DFT results

crystal	symmetry	functional	result
Na3NbSbO2(PO4)3	Cc	BEEF-vdW	unit cell volume (88 atoms) 1157 Å³; volume per atom 13.15 Å³
Zr3S5Se	R3	vdW-DF2	unit cell volume (hexagonal axes, Z = 3) 689.8 Å³
KTi9Sn2Bi3	C2/m	r2SCAN+rVV10	unit cell volume (Z = 4) 1291 Å³; volume per atom 21.51 Å³
rock-salt InSe	Fm-3m	optB86b-vdW	unit cell volume (Z = 4) 202.8 Å³; volume per atom 25.36 Å³
SrAlGaPo4	I222	PET-MAD-S 1.6 (machine-learned potential)	unit cell volume (14 atoms) 503.0 Å³
MoWFe6Si4	I4/mmm	r2SCAN	unit cell volume 264.6 Å³; number of formula units Z 2
ScAgZn2	Fm-3m	r2SCAN	unit cell volume (Z = 4) 261.9 Å³; volume per atom 16.37 Å³
BaZnSi	P63/mmc	r2SCAN	unit cell volume 161.2 Å³; number of atoms in the cell 6